First-principles data

Cu3ScO6 [Cmmm] was studied in Meep, on r²SCAN+U with the gap of HSE06, where its WGP ER (λ = 248 nm) equals 14.8 dB and its wire-grid transmission for the passed polarisation at 248 nm equals 39 %.

Within Meep, on r²SCAN, D019 Ti3Al is found to have a WGP ER (λ = 248 nm) of 22.5 dB and a wire-grid transmission for the passed polarisation at 248 nm of 44 %.

double perovskite La2ZnRhO6 was studied in Meep, on r²SCAN with the gap of HSE06, where its WGP ER (λ = 248 nm) equals 16.4 dB and its wire-grid transmission for the passed polarisation at 248 nm equals 55 %.

Within Meep, on r²SCAN+rVV10, SrCu4As2 [R-3m] is found to have a WGP ER (λ = 248 nm) of 28.2 dB and a wire-grid transmission for the passed polarisation at 248 nm of 44 %.